| Crystal | Space group | Method | Remark | Result |
|---|---|---|---|---|
| PtCo4Fe | P-6, no. 174 | DFT-r2SCAN | - | unit cell volume 70.92 Å³; number of atoms in the cell 6 |
| molybdenum(III) metaphosphate (MoP3O9) | Cc, no. 9 | r²SCAN+U | - | unit cell volume (156 atoms) 2047 Å³ |
| Ga2Al2S2TeSe3 | P1 | DFT-r2SCAN | - | unit cell volume 254.8 Å³; number of formula units Z 1 |
| stannite copper cadmium tin selenide | - | r²SCAN+D3 | - | unit cell volume 385.9 Å³; number of atoms in the cell 16 |
| ZnTiHf | P4/nmm, no. 129 | vdW-DF3-opt2 | - | unit cell volume 104.8 Å³; number of formula units Z 2 |
| Lu2Hf4O11 | Cm | DFT-r2SCAN | - | unit cell volume (Z = 2) 403.2 Å³ |
| AlInBaTe4 | P4/nbm, no. 125 | SevenNet-l3i5 (machine-learned potential) | - | unit cell volume 541.3 Å³; number of atoms in the cell 14 |
| Al2Au2U | Cmme, no. 67 | DFT-r2SCAN | not the ground state; doubtful | unit cell volume (Z = 4) 397.4 Å³ |
| GaInSe2Te2 | P1, no. 1 | PET-MAD-S 1.6+D3(BJ) (machine-learned potential) | - | unit cell volume 346.1 Å³; number of atoms in the cell 12 |
| Co4Nb3TaSi4 | P-43m, no. 215 | GAM | - | unit cell volume 173.0 Å³; number of formula units Z 1; volume per atom 14.42 Å³ |
| Al3CdSb5 | P2_1, no. 4 | DFT-r2SCAN | - | unit cell volume (72 atoms) 2277 Å³ |
| OsGa3 | P42/mnm | DFT-r2SCAN | - | unit cell volume 285.3 Å³; number of formula units Z 4 |
| AlBN2 | P3m1, no. 156 | PET-MAD-S 1.6 (machine-learned potential) | - | unit cell volume (8 atoms) 65.24 Å³ |
| Ba3Yb2O5Br | P4/mmm | r²SCAN+rVV10 | - | unit cell volume (Z = 1) 226.9 Å³ |
| MoVScO7 | P2_1/c, no. 14 | r²SCAN+rVV10 | - | unit cell volume 596.4 Å³; number of formula units Z 4 |
| PtIrMg2 | Fm-3m, no. 225 | DFT-PBEsol | - | unit cell volume (16 atoms) 237.6 Å³ |
| Y15CrO32 | Cm, no. 8 | DFT-r2SCAN | - | unit cell volume (Z = 2) 1217 Å³ |
| Co3K2Se4 | Fmmm, no. 69 | DFT-r2SCAN | - | unit cell volume 829.8 Å³; number of atoms in the cell 36 |
| Ti2RhCu2Ge2Si2 | Pmmn | DFT-r2SCAN | - | unit cell volume (Z = 4) 538.2 Å³; volume per atom 14.95 Å³ |
| Rh2Sb | Pnma, no. 62 | DFT-r2SCAN | - | unit cell volume 193.3 Å³; number of formula units Z 4; volume per atom 16.11 Å³ |
| AlWTaTi | P4mm, no. 99 | DFT-PBEsol | - | unit cell volume (4 atoms) 64.55 Å³ |
| Sn4Mn6C | P6_3/mmc, no. 194 | DFT-PBE | - | unit cell volume 345.6 Å³; number of formula units Z 2 |
| NaRh2As2 | I4/mmm | DFT-r2SCAN | - | unit cell volume (Z = 2) 192.2 Å³ |
| Al5N2Sb3 | Imm2, no. 44 | BEEF-vdW | - | unit cell volume (Z = 2) 403.7 Å³ |